compound & symmetry & method & result \\
\hline
tetragonal LiGaGeSe$_4$ & I$\bar{4}$, #82 & r2SCAN+rVV10 & conventional cell volume (Z = 2) 339.5 Å³; volume per atom 24.25 Å³ \\
orthorhombic TlCuHfSe$_3$ & Cmcm, #63 & r2SCAN+rVV10 & conventional cell volume (Z = 4) 557.3 Å³ \\
tetragonal Rb$_2$NaAsBr$_2$Cl$_4$ & I4/mmm, #139 & MS-B86bl & conventional cell volume 650.0 Å³; number of formula units Z 2 \\
tetragonal Pb$_2$HgSn$_2$Te$_5$ & P4mm, #99 & r2SCAN & conventional cell volume 317.6 Å³; number of formula units Z 1 \\
monoclinic K$_2$SiGeH$_6$ & Pm, #6 & SCAN+rVV10 & conventional cell volume 157.0 Å³; number of atoms in the cell 10 \\
trigonal Hf$_3$Zr$_6$Ti$_3$Fe$_2$Se$_4$ & P31m, #157 & r2SCAN & conventional cell volume 330.2 Å³; number of atoms in the cell 18 \\
cubic K$_3$SbO$_4$ & I$\bar{4}$3m, #217 & MACE-MPA-0 (machine-learned potential) & conventional cell volume 327.3 Å³; number of formula units Z 2; volume per atom 20.46 Å³ \\
trigonal MgAs$_2$O$_6$ & P$\bar{3}$1m, #162 & r2SCAN & conventional cell volume 89.46 Å³; number of formula units Z 1; volume per atom 9.940 Å³ \\